DFT results

Formula	Space group	Method	Result
GaZn$_{3}$Zr$_{2}$	Pmm2	AM05	unit cell volume (6 atoms) 100.0 Å³
Y6AlSe4	Cmcm	r2SCAN+rVV10	unit cell volume 1105 Å³; number of formula units Z 4
WMnFeAl	F-43m	GGA-PBEsol	unit cell volume (Z = 4) 195.2 Å³
STeZn$_{2}$	R3m	GGA-PBEsol	cell volume V (hexagonal axes) 281.6 Å³; number of atoms in the cell 12; volume per atom 23.47 Å³
BGaP$_{2}$	Cmmm	r²SCAN	conventional cell volume (16 atoms) 264.8 Å³; volume per atom 16.55 Å³
Na2PdO2	Immm	HSE06+D3	cell volume 128.2 Å³; number of atoms in the cell 10
Ir$_{3}$ReRh$_{2}$Ru$_{2}$	Cmmm	GGA-PBE	cell volume V 227.4 Å³; number of atoms in the cell 16
In3P2Sb	F222	GGA-PBE	unit cell volume (Z = 4) 709.5 Å³
lithium fluoride	P$\bar{6}$m2	r²SCAN	cell volume (20 atoms) 159.2 Å³
Ag$_{3}$Mn$_{3}$S$_{8}$V	R$\bar{3}$m	r²SCAN	unit cell volume (hexagonal axes) 819.5 Å³; number of formula units Z 3
BaSrMg4	F-43m	GGA-PBEsol	unit-cell volume 757.4 Å³; number of formula units Z 4
NaTaKr2Cl6	Fm-3m	r2SCAN+rVV10	conventional cell volume 1124 Å³; number of formula units Z 4
Pd$_{3}$SSeTl$_{2}$	R3m	r²SCAN	volume of the conventional unit cell (hexagonal axes) 435.0 Å³; number of formula units Z 3; volume per atom 20.71 Å³
GaHfNbO$_{6}$	Pc	HSE06	unit cell volume 397.8 Å³; number of atoms in the cell 36; volume per atom 11.05 Å³
molybdenum diphosphide	C2/m	GGA-PBEsol	unit cell volume (12 atoms) 171.8 Å³
GaLuO$_{3}$	R3	GGA-PBEsol	unit cell volume (hexagonal axes) 356.3 Å³; number of formula units Z 6; volume per atom 11.88 Å³